DFT results

famatinite-type In0.25Ga0.75N, Vac_N center / the study of a defect in DD-RSH-CAM (with r2SCAN+rVV10's lattice and size correction) / ΔE between deepest V_anion level and nearest band edge (DD-RSH-CAM): 0.57 eV